Simulation summary

| crystal | symmetry | case | method | unpaired electrons (charge 0) |
|---|---|---|---|---|
| Cu2GeS3 | Imm2 | copper on the germanium site | r2SCAN with HSE06 band edges | 3 |